compound & space group & case & theory & result \\
\hline
CdCl$_{6}$Sn & R-3 & on the lattice of CdRhCl6 & HSE06+BSE & lowest direct exciton binding energy 0.549 eV; lowest dipole-allowed exciton energy 2.991 eV; reflectivity R(λ = 589 nm) 13.52 %; index of refraction at 589 nm 2.163 \\
BaF$_{5}$Y & P4/mmm & - & G0W0+BSE & lowest direct exciton binding energy 1.205 eV; lowest dipole-allowed exciton energy 8.605 eV; refractive index at 589 nm including excitonic effects 1.642 \\
O$_{12}$WY$_{6}$ & R-3 & -1.2% uniaxial strain along [0001] & HSE06+BSE & lowest direct exciton binding energy 1.112 eV; lowest dipole-allowed exciton energy 4.058 eV; refractive index at 589 nm including excitonic effects 2.160 \\
O$_{6}$ScY$_{3}$ & R-3 & at 16 GPa & HSE06+BSE & lowest direct exciton binding energy 0.890 eV; lowest dipole-allowed exciton energy 5.894 eV; refractive index at 589 nm including excitonic effects 2.068 \\